Computed values

HSE06 + spin-orbit coupling predicts that holes in CdZnSe2 [Cm] has a Seebeck coefficient at 300 K (doping 1e+18 per cm³) of 459 μV/K, a Seebeck coefficient at 300 K (doping 1e+19 per cm³) of 273 μV/K, a Seebeck coefficient at 300 K (doping 1e+20 per cm³) of 130 μV/K and a Seebeck coefficient at 300 K (doping 1e+21 per cm³) of 44 μV/K.